Computed values

Formula, Symmetry, Functional, Result
V5Mo3, "Cmmm, no. 65", r²SCAN, "ħω_p (intraband, unscreened) 6.71 eV; unscreened plasma energy (minimum over polarisation directions) 6.47 eV; energy of the lowest plasmon mode 11.07 eV; plasmonic FOM (−Re ε/Im ε) at 633 nm 0.08; total solar absorptance of an opaque surface 34 %; VLT (10 nm film) 16 %"
RbHg3F9, "P6/mmm, no. 191", r²SCAN, "ħω_p (intraband, unscreened) 2.81 eV; unscreened plasma energy (minimum over polarisation directions) 2.35 eV; energy of the lowest plasmon mode 2.45 eV; transparency window width above the plasmon energy 2.28 eV; total solar absorptance of an opaque surface 51 %; VLT (10 nm film) 97 %"
ZrPd14Au, "P4/mmm, no. 123", r²SCAN, "ħω_p (intraband, unscreened) 4.42 eV; unscreened plasma energy (minimum over polarisation directions) 3.86 eV; energy of the lowest plasmon mode 8.23 eV; plasmonic FOM (−Re ε/Im ε) at 633 nm 0.62; total solar absorptance of an opaque surface 31 %; VLT (10 nm film) 24 %"
Ba3Pd6Sb2As, "P-3m1, no. 164", r²SCAN+rVV10, "ħω_p (intraband, unscreened) 2.26 eV; unscreened plasma energy (minimum over polarisation directions) 1.73 eV; energy of the lowest plasmon mode 10.28 eV; total solar absorptance of an opaque surface 57 %; VLT (10 nm film) 40 %; spectral width of the hyperbolic regime 0.00 eV"
Y4CuGa3, "P4/mmm, no. 123", r²SCAN, "ħω_p (intraband, unscreened) 3.41 eV; unscreened plasma energy (minimum over polarisation directions) 3.31 eV; energy of the lowest plasmon mode 13.35 eV; plasmonic FOM (−Re ε/Im ε) at 633 nm 0.02; total solar absorptance of an opaque surface 44 %; VLT (10 nm film) 21 %"
Th7Ir3, "P63mc, no. 186", r²SCAN, "ħω_p (intraband, unscreened) 2.00 eV; unscreened plasma energy (minimum over polarisation directions) 1.91 eV; energy of the lowest plasmon mode 13.38 eV; plasmonic FOM (−Re ε/Im ε) at 633 nm 0.65; total solar absorptance of an opaque surface 30 %; VLT (10 nm film) 22 %"
NbVCSe2, "P3m1, no. 156", r²SCAN+rVV10, "ħω_p (intraband, unscreened) 2.40 eV; unscreened plasma energy (minimum over polarisation directions) 0.66 eV; energy of the lowest plasmon mode 8.39 eV; total solar absorptance of an opaque surface 52 %; VLT (10 nm film) 29 %; spectral width of the hyperbolic regime 0.00 eV"
La4ZnAl3, "R-3m, no. 166", r²SCAN, "ħω_p (intraband, unscreened) 2.80 eV; unscreened plasma energy (minimum over polarisation directions) 2.67 eV; energy of the lowest plasmon mode 11.93 eV; plasmonic FOM (−Re ε/Im ε) at 633 nm 0.05; total solar absorptance of an opaque surface 40 %; VLT (10 nm film) 17 %"
La2Cu4AlSn3, "P-4m2, no. 115", r²SCAN, "ħω_p (intraband, unscreened) 4.53 eV; unscreened plasma energy (minimum over polarisation directions) 3.70 eV; energy of the lowest plasmon mode 13.34 eV; total solar absorptance of an opaque surface 44 %; VLT (10 nm film) 26 %; spectral width of the hyperbolic regime 0.00 eV"
Fe3Ir, Fm-3m, r²SCAN, "ħω_p (intraband, unscreened) 5.56 eV; energy of the lowest plasmon mode 15.95 eV; plasmonic FOM (−Re ε/Im ε) at 633 nm 0.14; total solar absorptance of an opaque surface 38 %; VLT (10 nm film) 21 %; average interband ε₂ between 800 and 2500 nm 38"
B8 AlP, -, r²SCAN, "ħω_p (intraband, unscreened) 3.12 eV; unscreened plasma energy (minimum over polarisation directions) 2.77 eV; total solar absorptance of an opaque surface 60 %; VLT (10 nm film) 28 %; spectral width of the hyperbolic regime 0.01 eV; average interband ε₂ between 800 and 2500 nm 1.1"
Zr2PtAl3, "R-3m, no. 166", r²SCAN, "ħω_p (intraband, unscreened) 2.18 eV; unscreened plasma energy (minimum over polarisation directions) 1.80 eV; plasmonic FOM (−Re ε/Im ε) at 633 nm 0.04; total solar absorptance of an opaque surface 43 %; VLT (10 nm film) 24 %; average interband ε₂ between 800 and 2500 nm 41"
Sr2Al3Si4, Cmce, r²SCAN, "ħω_p (intraband, unscreened) 3.51 eV; unscreened plasma energy (minimum over polarisation directions) 2.04 eV; energy of the lowest plasmon mode 14.33 eV; total solar absorptance of an opaque surface 39 %; VLT (10 nm film) 16 %; spectral width of the hyperbolic regime 0.28 eV"
Sc2CAs, "P63/mmc, no. 194", r²SCAN, "ħω_p (intraband, unscreened) 5.05 eV; unscreened plasma energy (minimum over polarisation directions) 0.73 eV; energy of the lowest plasmon mode 17.69 eV; onset of interband transitions 0.51 eV; total solar absorptance of an opaque surface 46 %; VLT (10 nm film) 31 %"
UHg2, "P6/mmm, no. 191", r²SCAN, "ħω_p (intraband, unscreened) 2.72 eV; energy of the lowest plasmon mode 12.06 eV; plasmonic FOM (−Re ε/Im ε) at 633 nm 0.15; total solar absorptance of an opaque surface 37 %; VLT (10 nm film) 18 %; average interband ε₂ between 800 and 2500 nm 48"
La3Pt2Sn4, C2/m, r²SCAN, "ħω_p (intraband, unscreened) 2.51 eV; unscreened plasma energy (minimum over polarisation directions) 2.08 eV; energy of the lowest plasmon mode 12.16 eV; total solar absorptance of an opaque surface 51 %; VLT (10 nm film) 30 %; spectral width of the hyperbolic regime 0.00 eV"
HfNiP, "P63/mmc, no. 194", r²SCAN, "ħω_p (intraband, unscreened) 4.44 eV; unscreened plasma energy (minimum over polarisation directions) 4.20 eV; energy of the lowest plasmon mode 18.26 eV; total solar absorptance of an opaque surface 52 %; VLT (10 nm film) 31 %; spectral width of the hyperbolic regime 0.00 eV"
PdIn6Sb2, "P-62m, no. 189", r²SCAN+rVV10, "ħω_p (intraband, unscreened) 5.03 eV; unscreened plasma energy (minimum over polarisation directions) 4.89 eV; energy of the lowest plasmon mode 12.39 eV; plasmonic FOM (−Re ε/Im ε) at 633 nm 0.86; total solar absorptance of an opaque surface 24 %; VLT (10 nm film) 14 %"
Ti2V3Ni, "R-3m, no. 166", r²SCAN, "ħω_p (intraband, unscreened) 3.21 eV; unscreened plasma energy (minimum over polarisation directions) 2.71 eV; energy of the lowest plasmon mode 17.96 eV; plasmonic FOM (−Re ε/Im ε) at 633 nm 0.20; total solar absorptance of an opaque surface 36 %; VLT (10 nm film) 19 %"
VFeCo2, P4/mmm, r²SCAN, "ħω_p (intraband, unscreened) 4.79 eV; unscreened plasma energy (minimum over polarisation directions) 4.22 eV; energy of the lowest plasmon mode 11.97 eV; plasmonic FOM (−Re ε/Im ε) at 633 nm 0.01; total solar absorptance of an opaque surface 37 %; VLT (10 nm film) 10 %"
Ca2ScRh7P3, "I-4m2, no. 119", r²SCAN, "ħω_p (intraband, unscreened) 3.25 eV; unscreened plasma energy (minimum over polarisation directions) 1.93 eV; energy of the lowest plasmon mode 13.72 eV; plasmonic FOM (−Re ε/Im ε) at 633 nm 0.30; total solar absorptance of an opaque surface 40 %; VLT (10 nm film) 27 %"
TiBiSb, Ima2, r²SCAN, "ħω_p (intraband, unscreened) 1.81 eV; unscreened plasma energy (minimum over polarisation directions) 1.64 eV; energy of the lowest plasmon mode 17.02 eV; total solar absorptance of an opaque surface 42 %; VLT (10 nm film) 14 %; spectral width of the hyperbolic regime 0.00 eV"
Sc2Mg3Ru, "P4/mmm, no. 123", r²SCAN, "ħω_p (intraband, unscreened) 4.83 eV; unscreened plasma energy (minimum over polarisation directions) 4.63 eV; energy of the lowest plasmon mode 11.96 eV; plasmonic FOM (−Re ε/Im ε) at 633 nm 0.60; total solar absorptance of an opaque surface 33 %; VLT (10 nm film) 23 %"
CrFe4, "Fmmm, no. 69", r²SCAN, "ħω_p (intraband, unscreened) 5.25 eV; unscreened plasma energy (minimum over polarisation directions) 4.39 eV; energy of the lowest plasmon mode 7.29 eV; plasmonic FOM (−Re ε/Im ε) at 633 nm 0.06; total solar absorptance of an opaque surface 37 %; VLT (10 nm film) 18 %"